Simulation summary

epsilon-Cu3Sn (space group Pmmn), dilute Ru solute
functional: r2SCAN
remark: it replaces Cu
heat of solution at saturation: 0.92 eV
change of volume: 1.7 Å³ per solute atom

Mg₀.₁₂₅Cd₀.₈₇₅S/Zn₀.₆₂₅Mg₀.₃₇₅S₀.₅Te₀.₅ heterostructure, (001) orientation, at the in-plane lattice constant of InP
functional: HSE06+SOC
electron barrier from the first layer into the second: 0.983 eV
hole barrier from the first layer into the second: -0.898 eV
computed first layer's gap: 2.309 eV
computed second layer's gap: 2.395 eV

Mn₄As₃ (space group C2/m, #12)
functional: r2SCAN
elastic constant (C44): 28.5 GPa
elastic constant (C55): 41.7 GPa
elastic constant (C66): 34.4 GPa
elastic constant (C15): -10.2 GPa
elastic constant (C25): 3.3 GPa
elastic constant (C35): 0.4 GPa

Ga6PAs4Sb (space group P3m1)
functional: PBEsol
volume: 23.2 Å³ per atom

BaNbF₆ (space group R3̄m, #166)
functional: r2SCAN
Curie temperature: 0.41 K
mean field temperature: 0.54 K
Curie Weiss temperature: 0.54 K
magnon bandwidth: 0.43 meV
spin wave stiffness: 1.6 meV Å²
exchange stiffness: 0.00 pJ/m

Sr₂BiIrO₆ (space group R3̄, #148)
functional: r2SCAN
magnetic moment: 0.00 μB per atom

Cr₂Co₃Sn₂ (space group R3m, #160), biaxially strained by +2% in the (0001) plane
functional: CHGNet 0.3.0 (machine-learned potential)
volume: 14.9 Å³ per atom

HfZr3N2 (space group P-3m1)
functional: r2SCAN
elastic constant (C11): 330 GPa
elastic constant (C12): 60.9 GPa
elastic constant (C13): 89.2 GPa
elastic constant (C33): 327 GPa
elastic constant (C44): 51.1 GPa
elastic constant (C14): 35.9 GPa

Mn(IO₃)₂ (space group P2₁, #4)
functional: r2SCAN+U
shear modulus: 19 GPa
Young's modulus: 47 GPa

LaHCl₂ (space group R3m, #160)
functional: HSE06
computed layer band gap: 5.86 eV

ScAlF₆ (space group Fm3̄m, #225)
functional: r2SCAN
nearest neighbours (Al–F): 1.80 Å
nearest neighbours (Sc–F): 2.01 Å

LaRhNi (space group Imma)
functional: r2SCAN
density: 9.559 g/cm³
mean distance to the nearest neighbour: 2.737 Å
lattice constant a: 5.098 Å
lattice constant b: 5.516 Å
lattice constant c: 7.425 Å
mean distance from the Rh site to its 6 nearest neighbours: 2.680 Å

Nb16CuGe4C8Se8 (space group R3m)
functional: r2SCAN
shear modulus: 37 GPa
Young's modulus: 99 GPa

FrGa3 (space group I-4m2)
functional: r2SCAN
energy above hull: 0.0 meV/atom
density: 6.64 g/cm³
formation energy with spin-orbit coupling: -0.170 eV/atom

Zr₂CuGe₂ (space group C2/m, #12)
functional: r2SCAN
plasma frequency: 3.16 eV
rms Fermi velocity: 3.81 ×10⁵ m/s
resistivity times mean free path: 20.0 ×10⁻¹⁶ Ω m²
lowest plasma frequency: 2.74 eV
highest plasma frequency: 3.69 eV
resistivity times mean free path along best axis: 15.4 ×10⁻¹⁶ Ω m²

1T-VS₂
functional: r2SCAN+SOC
orbital moments (spins along c, V): -0.013 μB
orbital moments (spins along b, V): -0.019 μB